Calculated properties

trigonal intermetallic Ti3Co2Cu in P-3m1, no. 164 by PET-OMat-S (machine-learned potential) -> unit cell volume (6 atoms) 81.29 Å³, volume per atom 13.55 Å³
cubic YPtSb (yttrium platinum antimonide) in F-43m, no. 216 by PBEsol -> cell volume V 278.3 Å³, number of atoms in the cell 12
orthorhombic HfSi3C4 in Amm2, no. 38 by r2SCAN -> unit-cell volume (16 atoms) 187.5 Å³, volume per atom 11.72 Å³
orthorhombic K3NbSe2Te2 in Fmm2, no. 42 by HSE06 -> cell volume (Z = 4) 1188 Å³
hexagonal potassium zinc phosphide KZnP in P-6m2, no. 187 by MS1 -> unit cell volume 73.68 Å³, number of atoms in the cell 3
orthorhombic tantalum niobium phosphide TaNbP2 in Pmm2, no. 25 by SevenNet-0 (machine-learned potential) -> unit cell volume 64.31 Å³, number of atoms in the cell 4
rhombohedral TiNbCN in R3m, no. 160 by r2SCAN -> volume of the conventional unit cell (hexagonal axes, Z = 3) 125.4 Å³
monoclinic CSi2 in Cm, no. 8 by PET-MAD-S 1.6 (machine-learned potential) -> unit-cell volume (24 atoms) 309.2 Å³, volume per atom 12.88 Å³
rhombohedral Mg4Hg3S6Se in R3m, no. 160 by PBEsol -> cell volume (hexagonal axes) 1020 Å³, number of formula units Z 3
cubic intermetallic LaPt4Bi in F-43m, no. 216 by r2SCAN -> conventional cell volume (Z = 4) 469.4 Å³
hexagonal intermetallic ScPb2 in P6222, no. 180 by HSE06 -> conventional cell volume 234.4 Å³, number of formula units Z 3
Ca16Fe5Ti11O47 in P1 by r2SCAN+U -> unit cell volume 892.7 Å³, number of atoms in the cell 79
monoclinic vanadium manganese tin silicide V2MnSn2Si4 in C2, no. 5 by PBEsol -> cell volume 260.0 Å³, number of atoms in the cell 18
InGaSbAs in R3m by PET-OMat-S (machine-learned potential) -> cell volume (hexagonal axes) 362.2 Å³, number of formula units Z 3
rhombohedral Fe3Co3B4O12 in R3, no. 146 by PBE+U -> volume of the unit cell (hexagonal axes, Z = 3) 755.0 Å³
fluorite-type platinum dialuminide by MACE-MPA-0 (machine-learned potential) -> unit-cell volume 208.8 Å³, number of atoms in the cell 12, volume per atom 17.40 Å³
FeRh6Pt2 in P42/mnm by r2SCAN -> unit-cell volume (18 atoms) 251.3 Å³
La4InSbSe2 in P2/m by r2SCAN -> conventional cell volume 256.6 Å³, number of formula units Z 1
tetragonal Zn2GeO4 (zinc orthogermanate) in P4122, no. 91 by r2SCAN -> unit-cell volume 292.0 Å³, number of atoms in the cell 28, volume per atom 10.43 Å³
tetragonal AlBAs2 in P-4m2, no. 115 by PBEsol+D3(BJ) -> unit cell volume (Z = 2) 140.2 Å³, volume per atom 17.52 Å³
ScRh6C2S2 in Pm by PBEsol -> unit cell volume (Z = 1) 144.8 Å³
auerbakhite (Tl2MnAs2S5) by r2SCAN -> conventional cell volume (Z = 8) 2007 Å³
orthorhombic intermetallic Co2PtNi4 in Imm2, no. 44 by r2SCAN -> cell volume 159.8 Å³, number of formula units Z 2
tetragonal Ba3ZnP2O in P4/mmm, no. 123 by MACE-MPA-0 (machine-learned potential) -> unit cell volume (Z = 1) 217.9 Å³
orthorhombic Cu4Te5Se in Pmmn, no. 59 by r2SCAN -> unit cell volume 480.0 Å³, number of formula units Z 2
monoclinic C11H10CrO3 in P21/m, no. 11 by r2SCAN+rVV10 -> volume of the unit cell 494.5 Å³, number of atoms in the cell 50
LuAgTe2 in P-3m1 by HSE06 -> unit cell volume 112.9 Å³, number of atoms in the cell 4, volume per atom 28.22 Å³
gamma-CuTi-type TiAg by PET-MAD-S 1.6 (machine-learned potential) -> unit cell volume 68.92 Å³, number of formula units Z 2
PtTh2Cl2 in P-3m1 by r2SCAN -> volume of the conventional unit cell 148.7 Å³, number of formula units Z 1, volume per atom 29.74 Å³
trigonal InSeCl (indium selenochloride) in P-3m1, no. 164 by r2SCAN+rVV10 -> unit cell volume 158.0 Å³, number of formula units Z 2
tetragonal magnesium lanthanum iridium silicide MgLaIrSi2 in I-4m2, no. 119 by r2SCAN -> cell volume V 186.4 Å³, number of atoms in the cell 10
AgGaTe2 in R3m by PET-MAD-S 1.6 (machine-learned potential) -> unit-cell volume (hexagonal axes) 376.9 Å³, number of atoms in the cell 12